Computed values

crystal  symmetry  functional  result
monoclinic F8 Ni1 Y2  C2/m, no. 12  r²SCAN+U  electron effective mass along the b axis 3.6 m₀
Rb2Na4P6O18·6H2O  P-1  r2SCAN  electron effective mass m* along a direction tilted 14° from the reciprocal axis b* 0.51 m₀; me* (12° from [10−1]) 0.52 m₀; me* (26° from [101]) 0.56 m₀
CsAuI2Br2  P21/c  r²SCAN+rVV10  me* (15° from [101]) 1.6 m₀; me* (6° from [10−1]) 2.8 m₀; electron effective mass along the b axis 6.3 m₀
C16H20O  P-1  r²SCAN+rVV10  me* (24° from [110]) 21 m₀; me* (10° from [1−10]) 36 m₀
orthorhombic Ga1 In1 S3  Cmc21, no. 36  r²SCAN+rVV10  effective electron mass in the a direction 0.24 m₀; electron effective mass along c 0.27 m₀; electron effective mass along the b axis 0.28 m₀
monoclinic Hf1 Pd1 Se2  P21/c, no. 14  r²SCAN+rVV10  electron effective mass along c 0.59 m₀; electron effective mass along the b axis 1.1 m₀; effective electron mass along a* 25 m₀
rhombohedral Br8 Ge3 Pb1  R-3m, no. 166  r²SCAN+rVV10  conduction-band effective mass parallel to the ab plane 0.31 m₀; electron effective mass along c 1.9 m₀
orthorhombic ordered Hg0.5Cd0.5Te  Pbcn, no. 60  r²SCAN+rVV10  electron effective mass along c 0.19 m₀; effective electron mass in the a direction 0.20 m₀; electron effective mass along the b axis 3.4 m₀
monoclinic B3 H4 Na1 O7  C2/c, no. 15  r2SCAN  electron effective mass at 4° from c* 0.51 m₀; electron effective mass along the b axis 0.61 m₀; electron effective mass at 4° from the a axis 0.64 m₀
tetragonal Cu1 O1 Rb1  I4/mmm, no. 139  r2SCAN  conduction-band effective mass parallel to the ab plane 0.40 m₀; electron effective mass along c 2.6 m₀
hexagonal CmHBr2  P63/mmc, no. 194  r²SCAN+rVV10  conduction-band effective mass parallel to the ab plane 14 m₀
triclinic C16H8F8I4S2  P-1, no. 2  r²SCAN+rVV10  me* (4° from [11−1]) 0.36 m₀; me* (13° from [101]) 2.9 m₀; me* (7° from [1−10]) 7.1 m₀
rhombohedral Ag2 Cl6 Co1 Mn1  R3, no. 146  r²SCAN+U  conduction-band effective mass parallel to the ab plane 14 m₀
trigonal K4 Mn1 Mo4 O15  P-3, no. 147  r²SCAN+U  electron effective mass along c 39 m₀
Ba3LaInSe6  R-3c  r²SCAN+rVV10  conduction-band effective mass parallel to the ab plane 0.42 m₀; electron effective mass along c 0.32 m₀
rhombohedral Bi2 Na1 S6 U1  R3, no. 146  r²SCAN+rVV10  conduction-band effective mass parallel to the ab plane 7.5 m₀; electron effective mass along c 7.5 m₀
ZnSO4·H2O  C2/c  r2SCAN  me* (6° from [10−1]) 0.48 m₀; electron effective mass along the b axis 0.51 m₀; effective electron mass m*e (∥ [101]) 0.53 m₀
triclinic C15H10BrFO3S  P-1, no. 2  r²SCAN+rVV10  conduction-band effective mass at 17° to the b direction 3.8 m₀; electron effective mass at 10° from the a axis 7.5 m₀; electron effective mass at 9° from c* 27 m₀
monoclinic Cr1 Mo1 Na2 O4  P2/m, no. 10  r²SCAN+U  electron effective mass along the b axis 1.1 m₀; me* (12° from [10−1]) 2.0 m₀; me* (10° from [101]) 2.8 m₀
orthorhombic Cs1 Ir1 O6 Pa1  Imma, no. 74  r2SCAN  effective electron mass in the a direction 0.45 m₀; electron effective mass along c 2.2 m₀; electron effective mass along the b axis 3.7 m₀
monoclinic H8 N3 O2 P1  P21/c, no. 14  r²SCAN+rVV10  effective mass of electrons at an angle of 3° to the normal of the (100) plane 0.49 m₀; electron effective mass along the b axis 0.52 m₀; effective electron mass at 3° to the c direction 0.54 m₀
NASICON-type NaSn2(PO4)3  R-3, no. 148  r2SCAN  conduction-band effective mass parallel to the ab plane 0.53 m₀; electron effective mass along c 0.50 m₀
monoclinic Fe1 Ni1 S4  P21/c, no. 14  r2SCAN  electron effective mass along the b axis 1.2 m₀; me* (20° from [101]) 1.2 m₀; me* (20° from [10−1]) 1.6 m₀
CeScO3  Pnma  r²SCAN+U  electron effective mass along the b axis 22 m₀; electron effective mass along c 25 m₀; effective electron mass in the a direction 44 m₀